crystal & space group & functional & result \\
\hline
La2IrPd3Ge4 & P-4m2 & r2SCAN meta-GGA & elastic constant (C11) 182 GPa; elastic constant (C12) 71.0 GPa; elastic constant (C13) 111 GPa; elastic constant (C33) 170 GPa; elastic constant (C44) 57.3 GPa; elastic constant (C66) 11.3 GPa \\
Cr5 Ga1 & Cmmm & r2SCAN meta-GGA & elastic constant (C44) 126 GPa; elastic constant (C55) 129 GPa; elastic constant (C66) 89.4 GPa \\
Al1 Ba2 H7 & C2/c & r2SCAN meta-GGA & elastic constant (C46) 3.0 GPa \\
Co3 Fe4 & C2/m & r2SCAN meta-GGA & elastic constant (C11) 313 GPa; elastic constant (C12) 147 GPa; elastic constant (C13) 121 GPa; elastic constant (C22) 293 GPa; elastic constant (C23) 150 GPa; elastic constant (C33) 321 GPa \\